Simulation summary

Hf6NbZn5 (Immm); r2SCAN; energy above hull: 23 meV/atom; cohesive energy: 4.52 eV/atom; states at Fermi level: 0.77 per eV per atom; unenhanced Sommerfeld coefficient: 21.8 mJ/(mol K²); density: 11.36 g/cm³; formation energy with spin-orbit coupling: -0.193 eV/atom
Sr2Co2GaC (Immm); r2SCAN; energy above hull: 93 meV/atom; cohesive energy: 4.04 eV/atom; states at Fermi level: 0.39 per eV per atom; unenhanced Sommerfeld coefficient: 5.46 mJ/(mol K²); density: 5.20 g/cm³
cubic Er3Ge13Os4 (#223); r2SCAN (remark: 4f levels left out); energy above hull: 32 meV/atom; states at Fermi level: 0.32 per eV per atom; unenhanced Sommerfeld coefficient: 15.0 mJ/(mol K²); density: 10.08 g/cm³; formation energy with spin-orbit coupling: -0.323 eV/atom
tetragonal AgAlHg2Te4 (#121); r2SCAN; lowest optical phonon at the zone centre (negative if imaginary): 23.85 cm⁻¹; mean linear thermal expansion coefficient at 300 K: 7.113 10⁻⁶/K; mean Grüneisen parameter at 300 K: 0.762; heat capacity at constant pressure at 300 K: 193.60 J/(mol K); entropy at 298.15 K: 384.88 J/(mol K)
tetragonal BeSb2Sn (#122); PBEsol; lowest optical phonon at the zone centre (negative if imaginary): 54.16 cm⁻¹; mean linear thermal expansion coefficient at 300 K: 5.480 10⁻⁶/K; mean Grüneisen parameter at 300 K: 0.637; heat capacity at constant pressure at 300 K: 89.64 J/(mol K); entropy at 298.15 K: 139.40 J/(mol K)
monoclinic PRuSe (#14); r2SCAN; lowest optical phonon at the zone centre (negative if imaginary): 137.5 cm⁻¹; mean linear thermal expansion coefficient at 300 K: 6.333 10⁻⁶/K; mean Grüneisen parameter at 300 K: 1.407; heat capacity at constant pressure at 300 K: 66.12 J/(mol K); entropy at 298.15 K: 68.67 J/(mol K)
orthorhombic Fe2Ge4IrRuSr2 (#21); PBEsol+DMFT; electronic heat capacity coefficient γ: 47.76 mJ/(mol K²)
Am4CmN5 (I4/m); r2SCAN; energy above hull: 2 meV/atom; cohesive energy: 5.04 eV/atom; states at Fermi level: 0.82 per eV per atom; unenhanced Sommerfeld coefficient: 2.32 ×10⁻⁴ k_B/K per atom; density: 13.65 g/cm³; net moment: 31 μB per formula unit